Computed values

Ca₄Se₃ (R-3m, rhombohedral) (biaxial ε∥ = +1%, (11-20) plane) was studied in DFT-LDA, where its calculated bandgap energy equals 0.00 eV.

Within WC, Li3AgGe2O6 (P21) is found to have a calculated min. direct gap of 1.403 eV.

A Pt-site vacancy (V_Pt) in CdGeO₅Pt (C2/c, monoclinic) (equilibrated with the crystal's decomposition phases) was studied in r2SCAN with HSE06 band edges (remark: further charges may be stable), where its ΔEf(q = -2) with the Fermi energy at the VBM equals 5.01 eV and its ΔEf(q = -4) with the Fermi energy at the VBM equals 7.65 eV.

Within DFT-LDA, Br₃PSr₃ (Pm-3m, cubic) is found to have a harmonic average of the effective mass of holes over crystal directions of 0.375 mₑ.

BaGa2Sn6 (P4/mmm) was studied in r2SCAN meta-GGA, where its tin 5s occupation number per atom equals 1.6, its occupied Sn 5s band center relative to the Fermi level equals -6.53 eV, its tin 5p occupation number per atom equals 2.4 and its occupied Sn 5p band center relative to the Fermi level equals -3.21 eV.

double perovskite Ca₂GaO₆Ta (absolute temperature 600 K) was studied in r2SCAN meta-GGA, where its κph equals 3.2 W/m·K, its phonon thermal conductivity of the isotopically pure crystal equals 3.2 W/m·K, its lattice contribution to the thermal conductivity with 100 nm grains equals 2.8 W/m·K, its thermal diffusivity due to phonons equals 0.94 mm²/s, its CV per unit volume equals 3.37 MJ/(m³ K) and its anharmonic linewidth/frequency (heat-capacity-weighted, %) equals 5.0.

Within GW (G0W0 from HSE06), NaGaSi (P63/mmc) is found to have a calculated min. direct gap of 0.968 eV.

FeGa₂Ge (P2₁/c, monoclinic) was studied in r2SCAN meta-GGA, where its net magnetic moment μ equals 0.00 μB per atom.

As measured, unstrained SeZn (F-43m) has a density of 5.26 g/cm³ (300 K). SeZn (Fm-3m, cubic) (biaxial ε∥ = +3%, (001) plane) was studied in r2SCAN meta-GGA, where its calculated density equals 6.164 g/cm^3, its mean nearest-neighbor separation equals 2.594 Å, its shortest bond length from Se to its first coordination sphere equals 2.594 Å, its maximum first-shell Se–neighbour separation r_max equals 2.738 Å and its perpendicular strain ε⊥ along the (001) normal equals -2.411 %.

Within r2SCAN meta-GGA, Co₂GaMg₂ (P4/mbm, tetragonal) is found to have a smallest cobalt–cobalt separation d_min of 2.22 Å, a nearest-neighbour bond length d(Co–Ga) of 2.36 Å and a nearest-neighbour bond length d(Mg–Co) of 2.69 Å.

Within r2SCAN meta-GGA, O₈VW₃ (Pmmm, orthorhombic) is found to have a density of states within about 0.4 eV of the Fermi energy of 0.409 states/eV per atom.

an a-SiO₂/mostly crystalline HfO₂ interface with a 50/50 W/Yb mixed-oxide layer at 10.9×10¹⁴ cations per cm² was studied in r2SCAN meta-GGA (remark: a learned potential made the glass; this method failed its lab check), where its threshold voltage shift ΔVth equals -0.281 V, its added thickness equals 5.118 Å and its energy per cation with respect to the bulk crystalline oxide equals 0.129 eV.

An Y-site vacancy (V_Y) in tetragonal NbO₄Y (I4₁/a, tetragonal) (growth conditions giving the lowest defect formation energy) was studied in r2SCAN with HSE06 band edges (remark: further charges may be stable), where its midgap formation energy equals 1.85 eV.

BaGaPt₂ (Pmmn, orthorhombic) was studied in r2SCAN meta-GGA (remark: metallic, and in good metals electrons carry most of the heat), where its K/G equals 2.86, its speed of sound (longitudinal) equals 3.09 km/s, its transverse speed of sound equals 1.51 km/s, its mean sound speed equals 1.70 km/s, its Debye temperature θD equals 176 K and its lower limit of lattice thermal conductivity equals 0.41 W/m·K.

Within vdW-DF3-opt2, Au on the Ag site (Au_Ag) in AgMo₅NbPt (Pmm2, orthorhombic) (substituted fraction x = 1/4) is found to have a density of states within about 0.4 eV of the Fermi energy of 1.000 states/eV per atom.

Hole transport in KNO₃ (R3m, rhombohedral) was studied in r2SCAN with spin–orbit coupling, where its peak thermoelectric power factor per relaxation time at room temperature equals 10 ×10¹⁰ W/(m K² s), its peak thermoelectric power factor per relaxation time at 600 K equals 19 ×10¹⁰ W/(m K² s) and its peak thermoelectric power factor per relaxation time at 900 K equals 20 ×10¹⁰ W/(m K² s).

amorphous (B₂O₃)₀.₂₅₈(SiO₂)₀.₅₀₃(TiO₂)₀.₂₃₉ was studied in r2SCAN+rVV10 (remark: a learned potential made the glass), where its mean Born charge of B equals 2.39 e, its mean Born charge of O equals -1.73 e, its mean Born charge of Si equals 3.48 e and its mean Born charge of Ti equals 3.92 e.

Co₃Mn₄Ni (P4/mmm, tetragonal) was studied in GGA-PBEsol, where its cell volume per atom equals 11.3 Å^3/atom.

HfIr₂Sn (P6₃/mmc, hexagonal) was studied in r2SCAN meta-GGA, where its nearest-neighbour bond length d(Ir–Sn) equals 2.66 Å and its nearest-neighbour bond length d(Ir–Hf) equals 2.86 Å.

Ca₂LaNbO₆ (I4/m, tetragonal) was studied in GGA-PBEsol, where its cell volume per atom equals 14.2 Å^3/atom.

Within HSE06 with spin–orbit coupling, n-type conduction in Ge₃O₁₂Sb₄ (I-43d, cubic) is found to have a thermoelectric power (TEP) at 600 K with doping of 1e+18 per cubic centimetre of -745 uV/K, a thermoelectric power (TEP) at 600 K with doping of 1e+19 per cubic centimetre of -546 uV/K, a thermoelectric power (TEP) at 600 K with doping of 1e+20 per cubic centimetre of -348 uV/K and a thermoelectric power (TEP) at 600 K with doping of 1e+21 per cubic centimetre of -150 uV/K.

Within r2SCAN meta-GGA, GaPt₂SiZn₄ (P-6m2, hexagonal) is found to have a ρ(300 K) of 11.1 micro-ohm cm.

Ca₂IrNi (R3m, rhombohedral) was studied in r2SCAN+rVV10, where its cell volume per atom equals 26.5 Å^3/atom.

Ba2Ni2Cu (R-3m) was studied in r2SCAN+rVV10, where its nearest-neighbour bond length d(Ni–Cu) equals 2.43 Å and its nearest-neighbour bond length d(Ba–Ni) equals 2.73 Å.

Within PET-MAD-S 1.6 (machine-learned potential), C₃HfZr₂ (Immm, orthorhombic) is found to have an enthalpy of formation of -1.08 eV atom⁻¹.

Within r2SCAN+U, SrAg2PuF8 (Pmmm) is found to have an energy above the ground-state hull of 26 meV/atom and a calculated density of 6.26 g/cm^3.

Within r2SCAN meta-GGA, C14 LuTc₂ is found to have an interband part of Im ε(ω) at a photon energy of 3 eV of 18 and an interband part of Im ε(ω) at a photon energy of 5 eV of 8.6.

Within r2SCAN meta-GGA, GeMg₂Rh (R3m, rhombohedral) is found to have a rhodium electric field gradient (Vzz) of 4.45 ×10²¹ V/m², an EFG asymmetry parameter η at the Rh site of 0.00, a germanium electric field gradient (Vzz) of 11.5 ×10²¹ V/m², an EFG asymmetry parameter η at the Ge site of 0.00, an absolute value of the nuclear quadrupole coupling constant of germanium of 54.4 MHz and a highest ν_NQR(Ge) of 9.06 MHz.

Within r2SCAN shifted to the HSE06 gap, F₃ISn₂ (C222₁, orthorhombic) is found to have a direct absorption edge (α = 1 μm⁻¹) of 3.55 eV, a calculated excess of the optical onset over the energy gap of 0.26 eV, a direct absorption edge (α = 10 μm⁻¹) of 3.96 eV, a direct contribution to the absorption coefficient at 589 nm of 0.00 per μm and an ideal solar conversion efficiency of a 0.5 micron thick PV cell without phonon-assisted absorption of 1.0 %.

stannite Cu2HgSiTe4 (I-42m) (+0.8% uniaxial strain along [100]) was studied in PET-OMat-S (machine-learned potential), where its lowest ω_opt(Γ) (< 0 if imaginary) equals 31.53 cm^-1.

Within r2SCAN with HSE06 band edges, Si vacancy in Cu2MgSiS4 (I-42m) is found to have a no. of unpaired e⁻ (charge +2) of 0.00, a no. of unpaired e⁻ (charge -2) of 2, a no. of unpaired e⁻ (charge -3) of 1 and a no. of unpaired e⁻ (charge -4) of 0.00.

Na2RaFeV2O8 (C2/m) was studied in r2SCAN+U, where its calculated bandgap energy equals 1.66 eV.